DFT results

Within r²SCAN, the Ag2ZnIn(1 0 0) surface (space group I4/mmm, no. 139) (8.3 Å thick) is found to have a surface energy σ of 0.8 J m⁻².
Within r²SCAN, the (001) surface of β-Cu2P2O7 (space group C2/m) (ending in half a plane of Cu over 2 O) is found to have a surface energy σ of 0.7 J m⁻².